glassy SiN (atomic ratio Si:N = 42.9:57.1), substitutional Au impurity at the Si site (Au$_{\mathrm{Si}}$)
functional: HSE
remark: this method missed its lab check in oxides; a learned potential made the glass
std. dev. over sites, vertical level vs. VBM, 0 → -1: 0.83 eV
std. dev. over sites, vertical level vs. VBM, -1 → -2: 0.82 eV
std. dev. over sites, vertical level vs. VBM, -2 → -1: 0.70 eV
std. dev. over sites, vertical level vs. VBM, -2 → -3: 0.79 eV
std. dev. over sites, vertical level vs. VBM, -3 → -2: 0.34 eV

MnCo2Al4 in R-3m
functional: r²SCAN
spectral reflectance R(λ) at 450 nm: 38 %
spectral reflectance R(λ) at 550 nm: 45 %
spectral reflectance R(λ) at 633 nm: 52 %
spectral reflectance R(λ) at 650 nm: 52 %

DyRuAsO in P4/nmm
functional: r²SCAN
EFG tensor eigenvalue V$_{zz}$ for Ru: 4.90 ×10²¹ V/m²
η$_{Q}$(Ru): 0.00
magnitude of C$_{Q}$(Ru): 54.4 MHz
highest nuclear quadrupole resonance frequency of ruthenium: 16.3 MHz
EFG tensor eigenvalue V$_{zz}$ for As: -6.52 ×10²¹ V/m²
η$_{Q}$(As): 0.00

BaYCuSe3 in Cmcm, at 600 K
functional: r2SCAN+rVV10
κ$_{ph}$ ∥ a: 1.6 W/(m·K)
κ$_{L}$,b: 0.80 W/(m·K)
c-axis lattice thermal conductivity: 1.0 W/(m·K)

PbY$_{6}$O$_{12}$ in P$\bar{1}$, #2
functional: r²SCAN
net spin magnetic moment including spin–orbit interaction: 1.00 μB per formula unit

Na$_{2}$SrCaSb$_{2}$ in P$\bar{4}$m2, #115, 4 + 4 superlattice
functional: HSE
atomic volume: 35.2 Å^3/atom

amorphous Zr81Sr19 oxide
functional: r2SCAN+rVV10
remark: a learned potential made the glass
harmonic heat capacity at 100 K: 0.188 kJ/(kg K)
harmonic heat capacity at 150 K: 0.286 kJ/(kg K)
harmonic heat capacity at 200 K: 0.361 kJ/(kg K)
harmonic heat capacity at 250 K: 0.416 kJ/(kg K)
harmonic heat capacity at room temperature: 0.455 kJ/(kg K)
harmonic heat capacity at 400 K: 0.503 kJ/(kg K)

ScRe$_{4}$N$_{3}$ in P$\bar{6}$m2, #187
functional: r²SCAN
density: 15.27 g/cm³
cohesive energy of the solid: 6.54 eV/atom
N(E$_{F}$): 0.264 per eV per atom